First-principles data

| Formula | Space group | Theory | Result |
|---|---|---|---|
| Hf₂IrTa₂ | I4/mmm | r2SCAN | unit-cell volume 183.5 Å³; number of formula units Z 2 |
| GeSiTi₂ | P2₁/m | r2SCAN | unit cell volume (8 atoms) 122.7 Å³ |
| wolframite-type manganese tungstate | - | SevenNet-0 (machine-learned potential) | unit-cell volume (12 atoms) 146.5 Å³ |
| HLi₃Pd₂ | P3̄m1 | r2SCAN | volume of the unit cell (Z = 1) 70.92 Å³ |
| YScInN3 | P-3m1 | PET-OMAD-S (machine-learned potential) | unit-cell volume 151.8 Å³; number of formula units Z 2; volume per atom 12.65 Å³ |
| KLiPdCl6 | P312 | HSE06 | unit cell volume (Z = 1) 245.9 Å³; volume per atom 27.32 Å³ |
| Ru₂Sb₂Y | I4/mmm | r2SCAN | conventional cell volume 209.7 Å³; number of atoms in the cell 10 |
| NbP₂Ta | C2/m | LDA | cell volume V 253.1 Å³; number of formula units Z 4 |